formula	symmetry	system	theory	remark	formation energy (E_F = E_g/2) [eV]
orthorhombic antiperovskite Ca3AsN	-	Se dopant on an As site, at the defect's most favorable μ limit	r²SCAN with HSE06 band edges	further charges may be stable	-0.06
copper magnesium indium telluride CuMgInTe3	Cm	In antisite on the Mg site, at the defect's most favorable μ limit	r²SCAN+rVV10 with HSE06 band edges	-	0.13